First-principles data

r2SCAN, quasi-harmonic to first order, at constant pressure, with the electrons' part, if any run on MgPdF6 [R-3, no. 148] finished: heat capacity at constant pressure at 300 K (r2SCAN) = 161.6 J/(mol K)